DFT results

At the r²SCAN level, AsBiHf4P2 (P-6m2) shows a superconducting transition temperature for μ* = 0.10 of 0.00 K and a superconducting transition temperature for μ* = 0.16 of 0.00 K.
According to HSE06, Na2NbO4Rb (I-42m) has a calculated direct band gap of 5.86 eV and a calculated SOC-corrected band gap of 5.74 eV.
According to HSE06, the (31-1) surface of BaSrCa2Se4 (P2/m) (ending in BaSrCa2Se4 over BaSrCa2Se4, from the bulk band edges) has a surface ionization energy of 5.08 eV.
At the r2SCAN+rVV10 level, dzharkenite (FeSe2) shows a theoretical density of 7.48 g/cm^3, a formation energy ΔEcp relative to the most competing phases of 26 meV/atom and an E_coh per atom of 3.76 eV atom⁻¹. Experimentally, FeSe2 (Pa-3) has a density of 7.34 g/cm³ (dzharkenite, pyrite type, from X-ray cell).